LaGa2Ge2 (lanthanum gallium germanide) (space group I4/mmm)
functional: r²SCAN
quadrupole coupling size (Ga): 20.9 MHz
highest NQR line (Ga): 10.4 MHz
field gradient Vzz (Ge): -10.2 ×10²¹ V/m²
field gradient's asymmetry (Ge): 0.00
quadrupole coupling size (Ge): 48.2 MHz
highest NQR line (Ge): 8.03 MHz

HfCrN (hafnium chromium nitride) (space group P4/nmm)
functional: HSE06
computed band gap: 0.00 eV